{"formula": "2H-WSe2", "sg": "P63/mmc", "xc": "r2SCAN+rVV10", "magnetic moment per formula unit [μB]": 0.00}
{"formula": "Y2MgPdO5", "sg": "P42/mmc, No. 131", "xc": "r²SCAN", "magnetic moment per formula unit [μB]": 0.00}
{"formula": "BaTiRuO6", "sg": "P-31c, No. 163", "xc": "HSE06", "remark": "another spin order may be lower", "magnetic moment per formula unit [μB]": 2.00}
{"formula": "BaRuPtO6", "sg": "P-31c", "xc": "PBEsol", "remark": "another spin order may be lower", "magnetic moment per formula unit [μB]": 2.00}